Computed values

ordered RhSn<sub>0.5</sub>Si<sub>0.5</sub> [P2<sub>1</sub>/c, monoclinic], 119Sn Mössbauer spectroscopy
functional: r2SCAN
Sn Mössbauer shift δ (w.r.t. CaSnO<sub>3</sub> or SnO<sub>2</sub>): 1.74 mm/s
Sn quadrupole splitting: 0.95 mm/s
V<sub>zz</sub>(Sn): -10.1 ×10²¹ V/m²
EFG asymmetry parameter η at the Sn site: 0.91

Sc<sub>2</sub>Rh<sub>5</sub>SnB<sub>2</sub> [P4/mbm, tetragonal], 119Sn Mössbauer spectroscopy
functional: r2SCAN
Sn Mössbauer shift δ (w.r.t. CaSnO<sub>3</sub> or SnO<sub>2</sub>): 1.33 mm/s
Sn quadrupole splitting: -0.88 mm/s
V<sub>zz</sub>(Sn): 10.6 ×10²¹ V/m²
EFG asymmetry parameter η at the Sn site: 0.00

TiTa<sub>2</sub>Sn [P4/mmm, tetragonal], 119Sn Mössbauer spectroscopy
functional: r2SCAN
Sn Mössbauer shift δ (w.r.t. CaSnO<sub>3</sub> or SnO<sub>2</sub>): 1.37 mm/s
Sn quadrupole splitting: -0.16 mm/s
V<sub>zz</sub>(Sn): 1.88 ×10²¹ V/m²
EFG asymmetry parameter η at the Sn site: 0.00

SnNTe [P2<sub>1</sub>/c, monoclinic], 119Sn Mössbauer spectroscopy
functional: r2SCAN+rVV10
Sn Mössbauer shift δ (w.r.t. CaSnO<sub>3</sub> or SnO<sub>2</sub>): 3.44 mm/s
Sn quadrupole splitting: 0.47 mm/s
V<sub>zz</sub>(Sn): -5.64 ×10²¹ V/m²
EFG asymmetry parameter η at the Sn site: 0.04